[r2SCAN+rVV10] P-3m1 Ta2C(01-11) on Pm-3m CoGa(110): work of separation (WoS) = 3.34 J/m2, smallest cross-interface atomic separation = 2.00 Å, work function difference (Ta2C minus CoGa) = -0.518 eV
[r2SCAN+rVV10] Sc(0001) coating on O-terminated PtCoO2(01−11) (remark: this method failed its lab check): interfacial cleavage energy = 5.20 J/m2, W_ad (capped at 2γ_metal) = 3.00 J/m2, contact angle θ = 0 deg